Crystal	Space group	Method	Result
Sn2Cd2SeSTe2	Pm	rev-vdW-DF2	cell volume (8 atoms) 221.6 Å³
Ba4Mg3Li	P4/mmm	rMS-RPBEl	cell volume 349.3 Å³; number of atoms in the cell 8
TiTaAl2	P4/mmm	DFT (PBE)	cell volume (4 atoms) 66.21 Å³
lanthanum yttrium oxide (LaYO3)	P3m1	AM05	cell volume 73.92 Å³; number of formula units Z 1; volume per atom 14.78 Å³
In3B3N5P	P3m1	rev-vdW-DF2	cell volume 137.2 Å³; number of formula units Z 1; volume per atom 11.43 Å³
BaAl2HfO6	R32	PBE+U	cell volume (hexagonal axes, Z = 3) 332.3 Å³; volume per atom 11.08 Å³
Ba2ScS4	I4/mmm	DFT (PBEsol)	cell volume (Z = 2) 370.7 Å³
Ni2PtO4	Cmmm	r2SCAN+U	cell volume 152.5 Å³; number of atoms in the cell 14
CoPd2Al3	P4/mmm	PET-OMat-S (machine-learned potential)	cell volume 81.59 Å³; number of atoms in the cell 6; volume per atom 13.60 Å³
sodium nickel oxide (NaNiO2)	Pmmn	PET-OMat-S (machine-learned potential)	cell volume 83.13 Å³; number of formula units Z 2
Sr2PtH4	I4/mmm	HSE06 hybrid DFT	cell volume 207.2 Å³; number of atoms in the cell 14
delta-hafnium nitride	-	DFT-LDA	cell volume 87.93 Å³; number of atoms in the cell 8
ZrSiO4	I41/amd	r2SCAN meta-GGA	cell volume 262.8 Å³; number of formula units Z 4
HgPdO2	C2/m	r2SCAN+rVV10	cell volume 113.4 Å³; number of atoms in the cell 8; volume per atom 14.18 Å³
Bi2MgNiO6	P21/c	r2SCAN+U	cell volume 235.8 Å³; number of atoms in the cell 20
2H-tungsten diselenide	-	GFN1-xTB (tight binding)	cell volume (Z = 2) 113.1 Å³
RuAl7	P4/mmm	DFT-LDA	cell volume (Z = 1) 118.2 Å³
RbLu2TaO6	P21	DFT (PBEsol)	cell volume (20 atoms) 263.6 Å³
Cu10AlPt	P-62m	vdW-DF-cx	cell volume 142.4 Å³; number of formula units Z 1; volume per atom 11.87 Å³
magnesium selenide (MgSe)	Cmc21	DFT (PBEsol)	cell volume 209.3 Å³; number of atoms in the cell 8; volume per atom 26.16 Å³
Y2IrAu3Ga4	P-4m2	r2SCAN meta-GGA	cell volume (10 atoms) 189.1 Å³; volume per atom 18.91 Å³
MgHgTe2	I-42d	HSEsol	cell volume 537.8 Å³; number of formula units Z 4
TaV2C2	R-3m	SevenNet-0 (machine-learned potential)	cell volume (hexagonal axes, Z = 3) 169.7 Å³
K3InP2	Ibam	HSE06 hybrid DFT	cell volume 760.8 Å³; number of atoms in the cell 24
CuCrSbO6	P42nm	r2SCAN+U	cell volume 184.3 Å³; number of atoms in the cell 18
Mg2Sc2Li	I4/mmm	DFT (PBEsol)	cell volume 217.0 Å³; number of atoms in the cell 10
Cs2ZnS2O6	R-3m	MACE-MPA-0+D3(BJ) (machine-learned potential)	cell volume (hexagonal axes) 566.4 Å³; number of atoms in the cell 33; volume per atom 17.16 Å³
Ni2CuZn	Fm-3m	DFT (PBEsol)	cell volume (16 atoms) 177.4 Å³; volume per atom 11.08 Å³
OsVF8	P2/c	r2SCAN+U	cell volume 259.8 Å³; number of formula units Z 2
B2 MgAg	Pm-3m	DFT (PBEsol)	cell volume 35.30 Å³; number of formula units Z 1; volume per atom 17.65 Å³
Ba2GeO2Te2	P21/m	DFT (PBEsol)	cell volume 354.5 Å³; number of formula units Z 2; volume per atom 25.32 Å³
rock-salt beryllium oxide	-	DFT (PBEsol)	cell volume (Z = 4) 47.55 Å³; volume per atom 5.944 Å³